ScCo2Ga [Fm-3m] by DFT (r2SCAN) → convex hull distance ΔE_hull 39 meV per atom, energy of cohesion 4.43 eV/atom, density of states at the Fermi level 0.42 per eV per atom, bare electronic specific heat coefficient γ 3.96 mJ/(mol K²), density 7.27 g/cm3
PdTeSe2 [P2/c] by DFT (r2SCAN) → convex hull distance ΔE_hull 94 meV per atom, energy of cohesion 3.01 eV/atom, density of states at the Fermi level 0.51 per eV per atom, bare electronic specific heat coefficient γ 4.80 mJ/(mol K²), density 6.68 g/cm3, formation energy per atom including spin-orbit coupling -0.158 eV/atom
MgCu2-type SrPt2 by r2SCAN+rVV10, harmonic, at constant volume → r²SCAN-calculated harmonic lattice heat capacity Cv at 298 K 72.6 J/(mol K)
LaRu2SiAs [I4mm], (100) surface, 10.5 Å film by PBEsol+DMFT → Sommerfeld coefficient 4.720 mJ/(mol K²)
MgNi2Sb [Fm-3m], (110) face, 8.6 Å film by PBEsol+DMFT → Sommerfeld coefficient 6.416 mJ/(mol K²)
LaRu2SiP [Fmm2] by PBEsol+DMFT → Sommerfeld coefficient 4.700 mJ/(mol K²)
MnZn11Ga [Cm] by PBEsol+DMFT → Sommerfeld coefficient 38.55 mJ/(mol K²)
MgZr4Rh5 [P4/mmm] by DFT (r2SCAN) → convex hull distance ΔE_hull 61 meV per atom, energy of cohesion 5.97 eV/atom, density of states at the Fermi level 0.70 per eV per atom, bare electronic specific heat coefficient γ 16.6 mJ/(mol K²), density 8.73 g/cm3